First-principles data

* NaTl2SbCl6 in Fm-3m: HSEsol unit cell volume 1161 Å³, number of formula units Z 4
* CsHB₂P₂O₉ in P2₁/c: DFT (r2SCAN) unit cell volume (Z = 4) 754.2 Å³
* SbBr3 in Cmcm: r2SCAN+rVV10 unit cell volume (16 atoms) 455.7 Å³
* MgSiO₃ in Cm: rigid-ion Morse (force field) unit cell volume 202.0 Å³, number of atoms in the cell 20, volume per atom 10.10 Å³
* MnPdCl₆ in P-31c: r2SCAN+U+rVV10 unit cell volume 373.9 Å³, number of formula units Z 2, volume per atom 23.37 Å³
* Mo₄S₄SeTe₃ in Cm: PBE+D3(BJ) unit cell volume 482.7 Å³, number of atoms in the cell 24
* Hf₄Sn₂Bi₅Sb in Fmm2: BEEF-vdW unit cell volume (48 atoms) 1263 Å³
* Sr₂Ir₃PdSb₄ in P-4m2: DFT (r2SCAN) unit cell volume (Z = 1) 224.7 Å³, volume per atom 22.47 Å³
* Co₂Ni₂As₃P in Pmm2: DFT (PBE) unit cell volume 109.5 Å³, number of formula units Z 1
* huebnerite MnWO₄: hybrid DFT (HSE06) unit cell volume 139.1 Å³, number of formula units Z 2, volume per atom 11.59 Å³
* B11 ZrAg in P4/nmm: DFT (LDA) unit cell volume (Z = 2) 75.45 Å³, volume per atom 18.86 Å³
* MgAg₂Zn in P4/mmm: hybrid DFT (HSE06) unit cell volume (4 atoms) 68.64 Å³, volume per atom 17.16 Å³
* KIrS₂ in P-3m1: PET-OMat-S (machine-learned potential) unit cell volume 83.09 Å³, number of atoms in the cell 4
* VW₃Rh₈ in C2/m: PET-MAD-S 1.6 (machine-learned potential) unit cell volume (Z = 2) 341.7 Å³, volume per atom 14.24 Å³
* SbAt₃Br₂Cl₆ in P-1: r2SCAN+rVV10 unit cell volume (12 atoms) 405.6 Å³
* CaNiAu₅As₃ in Pm: DFT (r2SCAN) unit cell volume (20 atoms) 377.8 Å³
* WIBr2 in Cc: r2SCAN+U unit cell volume (32 atoms) 1041 Å³, volume per atom 32.54 Å³
* Rh₃In₅GaTe in Fmm2: DFT (r2SCAN) unit cell volume (Z = 8) 1626 Å³
* SrBiO₂Br in Cmcm: r2SCAN+rVV10 unit cell volume (Z = 4) 413.8 Å³
* Cs3Sb2Br9 in P-3m1: MS2 unit cell volume (Z = 1) 542.2 Å³
* Pb₃HfNb₂O₉ in Cmmm: DFT (PBEsol) unit cell volume (30 atoms) 401.9 Å³, volume per atom 13.40 Å³
* Sr₂CdO₃ in P-3m1: DFT (r2SCAN) unit cell volume (6 atoms) 94.20 Å³, volume per atom 15.70 Å³
* Ba4MgS5 in R-3m: hybrid DFT (HSE06) unit cell volume (hexagonal axes, Z = 3) 883.1 Å³
* CoNi₂P in P-4: r2SCAN+rVV10 unit cell volume (32 atoms) 337.0 Å³
* C₂H₆N₁₀O₂ in P-1: HSE06+D3 unit cell volume (Z = 1) 180.9 Å³
* HfPtS₄ in P2/m: rVV10 unit cell volume (Z = 1) 126.3 Å³
* NbWIr₆ in P-6m2: PET-OMAD-S (machine-learned potential) unit cell volume 115.4 Å³, number of atoms in the cell 8
* W₂TiSiC₄ in P3m1: BEEF-vdW unit cell volume 99.17 Å³, number of formula units Z 1
* Pd: DFT (PBE) unit cell volume (4 atoms) 61.22 Å³
* ZrSiO4 in P2: rigid-ion Morse (force field) unit cell volume 306.4 Å³, number of atoms in the cell 18
* GeSi₂ in C2/m: PET-OMat-S (machine-learned potential) unit cell volume 513.6 Å³, number of formula units Z 8
* Ti in Fm-3m: DFT (PBEsol) unit cell volume 66.30 Å³, number of atoms in the cell 4